Simulation summary

## Mg3MnN2O (P4/mmm, No. 123)
CHGNet 0.3.0 (machine-learned potential) results
remark: without LO-TO splitting
highest phonon wavenumber at q = 0 (without LO–TO splitting): 672 1/cm

## Au(AsF6)2 (P-1, No. 2)
r2SCAN+rVV10 results
m_e* (DOS): 25 m_e
CB effective density of states at room temperature: 3.2e+21 cm^-3
spacing of the two lowest conduction bands in the spin channel of the CBM: 1.98 eV
density-of-states mass m_d* for holes: 23 m_e
N_V (300 K): 2.8e+21 cm^-3
energy separation to the next valence band of the same spin: 0.33 eV

## Sr2IrSi (Amm2, No. 38)
r2SCAN results
average Bader charge of Sr: 1.31 e
average Bader charge of Ir: -2.46 e
average Bader charge of Si: -0.16 e

## ThP2S6 (P4_2/m, No. 84), at 600 K
r2SCAN+rVV10 results
phonon thermal conductivity along the a axis: 0.86 W m-1 K-1
lattice thermal conductivity along [010]: 0.86 W m-1 K-1
κ_ph ∥ c: 1.2 W m-1 K-1

## Hf9CdSn2 (P4/mmm, No. 123)
PBEsol results
atomic volume: 21 Å3/atom

## SrAs2O4 (C2/m, No. 12)
HSE06 results
computed monolayer energy gap: 5.06 eV

## KNb3O8 (Cmcm, No. 63), Mo_{Nb}, site 8f at 0 0.37 0.06
r2SCAN with HSE06 band edges results
number of unpaired electrons in the +1 charge state: 0.00
number of unpaired electrons in the 0 charge state: 1

## ordered Al2CSe0.5S0.5 (I-4, No. 82), Mg_{Al}
r2SCAN, against HSE06's band edges results
acceptor energy level E_A measured from the top of the valence band: 1.04 eV
depth of the defect's deepest level from the nearer band edge: 1.04 eV

## Li3MoO4 (Pmmn)
r2SCAN+U results
electron effective mass along the a axis: 0.75 m_e
electron mass parallel to the b-axis: 2.7 m_e

## ordered Ga0.5Al1.5O3 (P-1, No. 2), V_{Ga}
r2SCAN with HSE06 band edges results
remark: further charges may be stable
number of unpaired electrons in the +3 charge state: 0.00
number of unpaired electrons in the +2 charge state: 1
number of unpaired electrons in the +1 charge state: 4
number of unpaired electrons in the 0 charge state: 3
number of unpaired electrons in the -1 charge state: 2
number of unpaired electrons in the -2 charge state: 1

## Dy3Ga5O12 (Ia-3d)
PBE0 results
a: 12.271 Å
observed: a = 12.307 Å (garnet, 298 K)

## Ti3MoRh (Cmcm)
r2SCAN results
shear elastic modulus: 74.6 GPa
Young's modulus E: 190 GPa
lateral contraction ratio ν: 0.27
crystallographic density D_x: 7.34 g/cm³
hydrostatic bulk modulus: 138 GPa
universal elastic anisotropy (A_U): 0.46

## SnGe2C (R3m, No. 160), +1% biaxial strain in the (0001) plane
r2SCAN results
density of states within about 0.2 eV of the Fermi energy: 0.045 states/eV per atom
strain-induced change in total energy: 2.673 meV per atom
average in-plane normal stress (+ tensile, − compressive): 2.155 GPa

## Na2PtRh2O6 (C2/m, No. 12)
r2SCAN shifted to the HSE06 gap results
energy at which direct absorption first reaches 1 per micrometre: 3.20 eV
computed E_onset − E_g: 0.20 eV
energy at which direct absorption first reaches 10 per micrometre: 3.54 eV
α_dir(589 nm): 0.00 per μm
maximum theoretical PV efficiency for a 0.5-micrometer-thick absorber (direct absorption only): 2.5 %

## Ca2NiTiO6 (R-3), at 300 K
r2SCAN+U results
phonon frequency below which 50% of the heat is carried for a grain size of 100 nm: 183 1/cm
phonon frequency below which 90% of the heat is carried for a grain size of 100 nm: 385 1/cm

## Ti3Au–Si(110) interface
r2SCAN with HSE06 band edges results
remark: this method failed its lab check
n-type Schottky barrier height: 0.23 eV
p-type Schottky barrier height: 0.89 eV